DFT results

Within DFT-r2SCAN, scandium protactinium nitride (ScPa3N4) (P4/nmm, No. 129) is found to have a net magnetic moment per formula unit of 0.00 μB.
the Zr-Ir-Au-Cd compound Zr3Ir2Au3Cd (Cm, No. 8) was studied in DFT-r2SCAN, where its net magnetic moment per formula unit equals 0.00 μB.
KNaBa4As2O (I4/mcm, No. 140) was studied in r2SCAN+rVV10, where its net magnetic moment per formula unit equals 0.00 μB.
Within DFT-r2SCAN, BiMg2MnO6 (R3) is found to have a net magnetic moment per formula unit of 2.0 μB.
the Ce-Pt compound CePt3 (Pm-3m, No. 221) was studied in DFT-r2SCAN, where its net magnetic moment per formula unit equals 0.00 μB.
Within r2SCAN+rVV10, ThGeO4 (I41/amd) is found to have a net magnetic moment per formula unit of 0.00 μB.
lanthanum manganese carbide (LaMnC) (P42/nnm, No. 134) was studied in DFT-r2SCAN, where its net magnetic moment per formula unit equals 0.00 μB.
TlLaOSe (P21/m) was studied in DFT-r2SCAN, where its net magnetic moment per formula unit equals 0.00 μB.
Ga2Se3 (gallium sesquiselenide) (R3m, No. 160) was studied in DFT-r2SCAN, where its net magnetic moment per formula unit equals 0.00 μB.
the Fe-Co-Mn-Ni compound Fe2CoMn2Ni (P4mm, No. 99) was studied in r2SCAN+rVV10 (remark: another spin order may be lower), where its net magnetic moment per formula unit equals 15.55 μB.
Within DFT-r2SCAN, platinum titanium nitride (Pt2Ti4N3) (P-3m1, No. 164) is found to have a net magnetic moment per formula unit of 0.00 μB.
radium neodymium bismuth oxide (Ra2NdBiO6) (R-3m, No. 166) was studied in DFT-r2SCAN (remark: 4f moments left out), where its net magnetic moment per formula unit equals 0.00 μB.
Within DFT-PBE, Mg3TeO6 (magnesium orthotellurate) (R3, No. 146) is found to have a net magnetic moment per formula unit of 0.00 μB.
Within DFT-r2SCAN, TiW2Co (Imm2) (remark: another spin order may be lower) is found to have a net magnetic moment per formula unit of 1.62 μB.
Within DFT-r2SCAN, scandium palladium germanide (ScPd2Ge2) (I4/mmm, No. 139) is found to have a net magnetic moment per formula unit of 0.00 μB.
Rh2CoNiTi4 (P4/mmm) was studied in DFT-PBEsol (remark: another spin order may be lower), where its net magnetic moment per formula unit equals 1.14 μB.
Within DFT-r2SCAN, Cu2HgMnS4 (I-42m) is found to have a net magnetic moment per formula unit of 3.00 μB.
hafnium mercury boride (Hf3Hg2B4) (P-6m2, No. 187) was studied in r2SCAN+rVV10, where its net magnetic moment per formula unit equals 0.00 μB.
Within HSEsol, Co2RhNi3Cd6 (Immm) (remark: another spin order may be lower) is found to have a net magnetic moment per formula unit of 4.06 μB.
Be5Te4S (Cc) was studied in r2SCAN+rVV10, where its net magnetic moment per formula unit equals 0.00 μB.
Within r2SCANh, Ca8HgGe15O40 (Cm, No. 8) is found to have a net magnetic moment per formula unit of 0.00 μB.
Within DFT-r2SCAN, BaSrRuPbO6 (I-4, No. 82) (remark: another spin order may be lower) is found to have a net magnetic moment per formula unit of 2.46 μB.
TaGe2 (P6222) was studied in DFT-PBEsol, where its net magnetic moment per formula unit equals 0.00 μB.
Within r2SCAN0, cesium praseodymium lutetium oxide (Cs24Pr7LuO24) (Cm, No. 8) (remark: 4f moments left out) is found to have a net magnetic moment per formula unit of 0.00 μB.